When the (001) surface of barium cuprate [Cmcm] (top layer BaCuO2, then BaCuO2, pattern: 1 of 2 that end so, from the bulk band edges) is calculated with r²SCAN, the surface electron affinity (EA) is 2.62 eV.
We ran r²SCAN on Er5Ge10Rh4 [P4/mbm] and found that its average Bader charge of Er is 1.63 e, its average Bader charge of Rh is -1.01 e and its average Bader charge of Ge is -0.41 e.
We ran r²SCAN on CoSbTe [P2_13] and found that its crystal density is 8.39 g/cm3, its decomposition energy (negative if stable) is 43 meV/atom and its E_coh is 3.32 eV/atom. Measurements on CoSbTe (marcasite type, Pnnm) find a density of 8.11 g/cm³ (298 K, X-ray density).
We ran r²SCAN on the (131) surface of Co8GeNi [Cmmm] and found that its specific surface energy is 2.22 J m⁻².
We ran r²SCAN+rVV10 on K3LiNp2Te6 [C2/m] and found that its mean Bader atomic volume of potassium is 22.4 Å3, its mean Bader atomic volume of lithium is 4.6 Å3, its mean Bader atomic volume of neptunium is 22.4 Å3 and its mean Bader atomic volume of tellurium is 50.7 Å3.
When lithium magnesium alanate [P2_1/c] is calculated with r²SCAN, the B0 is 12 GPa.
We ran isotropic Eliashberg theory in r²SCAN on N7OZr8 [Fm-3m] and found that its isotropic Migdal–Eliashberg critical temperature is 11.9 K.
When Ga2La3Zn [P-3m1] is calculated with r²SCAN, the EFG tensor eigenvalue Vzz for Zn is 0.24 ×10²¹ V/m², the zinc electric field gradient (EFG) asymmetry parameter is 0.00, the modulus of the zinc nuclear quadrupole coupling e²Qq/h is 0.713 MHz and the Zn NQR frequency ν_NQR (highest line) is 0.214 MHz.